Calculated properties

When intermetallic Ru2Co3 (C2/m, no. 12) is calculated with HSEsol, the net spin moment is 1.41 μ_B/atom.